Simulation summary

[DFT-r2SCAN] Cs2AgF8 (space group C2/m): energy above hull = 47 meV/atom, cohesive energy = 2.66 eV/atom, density = 4.02 g/cm³
[DFT-r2SCAN] HfZrRh2Bi2 (space group Pm): energy above hull = 0.0 meV/atom, cohesive energy = 5.37 eV/atom, density = 11.36 g/cm³, formation energy with spin-orbit coupling = -0.739 eV/atom
[r2SCAN+U] Ca3Fe2W2O12 (space group Pm): energy above hull = 70 meV/atom, density = 5.79 g/cm³
[r2SCAN+rVV10] CsAsH2 (space group Pmmn): energy above hull = 24 meV/atom, cohesive energy = 2.45 eV/atom, density = 3.20 g/cm³
[r2SCAN+rVV10] C4H18Cl3GdN6O8 (space group C2/c): energy above hull = 38 meV/atom, cohesive energy = 4.31 eV/atom, density = 2.18 g/cm³
[r2SCAN+rVV10] NaCaHgSb (space group F-43m): energy above hull = 4 meV/atom, cohesive energy = 2.46 eV/atom, density = 6.04 g/cm³, formation energy with spin-orbit coupling = -0.740 eV/atom
[r2SCAN+rVV10] Mg4NCl5 (space group C2/m): energy above hull = 32 meV/atom, cohesive energy = 3.75 eV/atom, density = 2.63 g/cm³
[r2SCAN+rVV10] SiBr4 (space group P21/c): energy above hull = 0.0 meV/atom, cohesive energy = 3.04 eV/atom, density = 3.52 g/cm³; vs observed: SiBr4 (phase not stated): density = 3.292 g/cm³ (202 K)
[DFT-r2SCAN] TlNO3-III (space group Pnma): energy above hull = 0.0 meV/atom, cohesive energy = 3.67 eV/atom, density = 5.87 g/cm³, formation energy with spin-orbit coupling = -0.554 eV/atom; vs observed: density = 5.55 g/cm³ (orthorhombic), formation enthalpy = -58.01 kcal/mol (298 K)
[r2SCAN+rVV10] TlIn2Sn2Cl7 (space group C2/m): energy above hull = 101 meV/atom, cohesive energy = 3.07 eV/atom, density = 3.95 g/cm³, formation energy with spin-orbit coupling = -1.064 eV/atom
[DFT-r2SCAN] RbSr2NpO6 (space group P2_1/c): energy above hull = 27 meV/atom, cohesive energy = 5.44 eV/atom, density = 5.61 g/cm³, formation energy with spin-orbit coupling = -2.912 eV/atom
[r2SCAN+U] CuIrF6 (space group P-1): energy above hull = 0.0 meV/atom, density = 6.27 g/cm³, formation energy with spin-orbit coupling = -1.777 eV/atom